1. RuWO5 (space group I4mm): PBEsol (remark: another spin order may be lower) magnetic moment 0.73 μB per formula unit